* Zr<sub>2</sub>InN(10-10) slab in P6<sub>3</sub>/mmc: RPBE RPBE adsorption energy of N -1.08 eV